- Ba4SbI4Cl in Immm: r²SCAN cell volume 927.3 Å³, number of formula units Z 2
- α-titanium(III) oxide: B3LYP cell volume (hexagonal axes, 30 atoms) 323.1 Å³
- GeSnO4 in Pmn21: rigid-ion Morse (force field) cell volume 127.7 Å³, number of atoms in the cell 12
- Nb3Mo3CuAl in R3: GGA-PBE cell volume (hexagonal axes, 24 atoms) 387.5 Å³, volume per atom 16.14 Å³
- K3NpPu2O9 in P-3m1: r²SCAN cell volume 234.6 Å³, number of formula units Z 1
- WGa in Cmce: r²SCAN cell volume (160 atoms) 2771 Å³
- CaYNiSi2 in Cmcm: r²SCAN cell volume (20 atoms) 408.4 Å³
- Ta3NbCN3 in Pm: LDA cell volume 85.08 Å³, number of atoms in the cell 8
- Sc3Zr3VBi2 in P-62m: r2SCAN+SOC cell volume (Z = 1) 205.1 Å³
- Ba4WN4Cl2 in P21/m: r2SCAN+rVV10 cell volume (Z = 2) 545.4 Å³
- Ag12Sn2BiP in I4/mmm: GGA-PBEsol cell volume (32 atoms) 577.6 Å³
- AuInBr4 in C2/m: PET-OMat-S+D3(BJ) (machine-learned potential) cell volume 353.9 Å³, number of atoms in the cell 12